Task: estimate the r2SCAN meta-GGA result for Ca1 Pd1 Si2 Zn1 in I-4m2.
Answer: unit cell volume (Z = 2) 173.2 Å³

Q: What does r2SCAN meta-GGA give for MnPt (platinum manganese) in Amm2 (remark: not the ground state)?
A: The cell volume V (Z = 6) is 183.1 Å³.

Task: estimate the r2SCAN meta-GGA result for Bi15PdV16O64 in Imm2.
Answer: cell volume V 2724 Å³ and number of atoms in the cell 192

Task: estimate the SevenNet-0 (machine-learned potential) result for Cu1 Hf1 Pd2 in I4/mmm.
Answer: unit cell volume (Z = 2) 125.6 Å³ and volume per atom 15.70 Å³

Q: What does r2SCANh give for Mo7 Ni5 O26 in P2?
A: The volume of the unit cell is 446.5 Å³ and the number of formula units Z is 1.

Q: What does HSE06 hybrid DFT give for V2AlC (vanadium aluminium carbide) in R-3m?
A: The volume of the unit cell (hexagonal axes, Z = 3) is 142.3 Å³ and the volume per atom is 11.86 Å³.

Q: What does r2SCAN meta-GGA give for Ge1 S3 Y4 in I4/mmm?
A: The cell volume V is 356.6 Å³, the number of formula units Z is 2 and the volume per atom is 22.29 Å³.

Q: What does GGA-PBEsol give for W7CrN8 in P3m1?
A: The cell volume V is 156.2 Å³, the number of atoms in the cell is 16 and the volume per atom is 9.765 Å³.